Ca₁₅Zn₄BeO₂₀ (space group P1) by r²SCANh => volume of the unit cell (40 atoms) 518.4 Å³, volume per atom 12.96 Å³
SrOsO₃ (space group C2/m) by r²SCAN+rVV10 => cell volume V (20 atoms) 301.8 Å³